Calculated properties

| compound | symmetry | method | result |
|---|---|---|---|
| CsH$_2$I | #59 | r²SCAN+D3(BJ) | volume of the conventional unit cell 245.0 Å³; number of atoms in the cell 8; volume per atom 30.63 Å³ |
| α-quartz SiO2 | P3221 | PBEsol | volume of the conventional unit cell (9 atoms) 116.1 Å³; volume per atom 12.90 Å³ |
| Dy$_7$Ir$_2$Te$_2$ | #44 | r²SCAN | cell volume (22 atoms) 586.1 Å³; volume per atom 26.64 Å³ |
| rock-salt SrO | #225 | LDA | conventional cell volume (Z = 4) 129.9 Å³ |
| La$_2$CoNiCu$_2$Si$_4$ | #99 | PBEsol | volume of the conventional unit cell 160.7 Å³; number of atoms in the cell 10 |
| ScPt$_6$Sn | #123 | r²SCAN | unit-cell volume (8 atoms) 128.2 Å³ |
| Ge2Sb2S5 | Cm | PET-MAD-S 1.6 (machine-learned potential) | unit-cell volume 450.8 Å³; number of formula units Z 2; volume per atom 25.05 Å³ |
| GeSiTeSe$_3$ | #1 | r²SCAN | cell volume V 177.1 Å³; number of formula units Z 1 |